Computed values

YbPb2 (Cmmm) by DFT (r2SCAN) → volume per atom 28.7 Å^3/atom